1. monoclinic In4AlP3Sb2 (Cm): PET-OMat-S+D3(BJ) (machine-learned potential) cell volume 552.5 Å³, number of atoms in the cell 20, volume per atom 27.63 Å³
2. orthorhombic Tb3Ni4Cd2 (Immm): r2SCAN meta-GGA conventional cell volume (18 atoms) 346.0 Å³
3. monoclinic tin dioxide (Cc): HSE06 hybrid DFT volume of the unit cell 560.4 Å³, number of formula units Z 8, volume per atom 23.35 Å³
4. monoclinic TaWSe4 (Cm): PBE+D3(BJ) cell volume V (12 atoms) 244.5 Å³, volume per atom 20.37 Å³
5. MgTa2O6 (P42/mnm): r2SCAN+rVV10 cell volume V (Z = 2) 203.6 Å³
6. tetragonal Mg4IrCu (I422): HSE06 hybrid DFT unit cell volume 218.3 Å³, number of atoms in the cell 12
7. cubic TiCo2Mn (Fm-3m): DFT-LDA unit cell volume 183.2 Å³, number of formula units Z 4, volume per atom 11.45 Å³
8. L12 Pt3Zn (Pm-3m): DFT (PBEsol) volume of the conventional unit cell 58.20 Å³, number of formula units Z 1